DFT results

At the DFT (LDA) level, BaK [Pm-3m] shows a volume of the unit cell of 119.6 Å³, a number of formula units Z of 1 and a volume per atom of 59.82 Å³. At the PET-MAD-S 1.6 (machine-learned potential) level, half-Heusler LiNZn shows a volume of the unit cell (Z = 4) of 115.6 Å³. According to mBEEF, GeSb2Se2Te2 [R-3m] has a volume of the unit cell (hexagonal axes) of 546.5 Å³ and a number of atoms in the cell of 21. At the WC level, K2Sc2TeSeS2 [Cm] shows a volume of the unit cell (16 atoms) of 402.0 Å³. According to SG4, Ba$_{3}$Cl$_{2}$IP$_{3}$Sr$_{3}$ [Cm] has a volume of the unit cell of 797.8 Å³, a number of atoms in the cell of 24 and a volume per atom of 33.24 Å³. At the DFT (PBEsol) level, BaO$_{6}$SrTi$_{2}$ [Cm] shows a volume of the unit cell (20 atoms) of 246.4 Å³. At the PET-OMat-S (machine-learned potential) level, HgMg$_{2}$Te$_{5}$Zn$_{2}$ [R3m] shows a volume of the unit cell (hexagonal axes) of 988.5 Å³, a number of atoms in the cell of 30 and a volume per atom of 32.95 Å³. According to DFT (LDA), CaSSbY [R3m] has a volume of the unit cell (hexagonal axes, 12 atoms) of 298.9 Å³. According to DFT (r2SCAN), Al$_{2}$Au$_{9}$Ca [I4$_{1}$/amd] has a volume of the unit cell of 891.4 Å³, a number of atoms in the cell of 48 and a volume per atom of 18.57 Å³. At the DFT (r2SCAN) level, GeSi3 [P-4m2] shows a volume of the unit cell of 82.97 Å³, a number of atoms in the cell of 4 and a volume per atom of 20.74 Å³. According to PET-OMat-S (machine-learned potential), B$_{2}$CLaNi$_{2}$ [I4/mmm] has a volume of the unit cell of 140.5 Å³ and a number of formula units Z of 2. At the r2SCAN+D3(BJ) level, C$_{11}$H$_{7}$N [P2$_{1}$] shows a volume of the unit cell of 373.1 Å³ and a number of atoms in the cell of 38.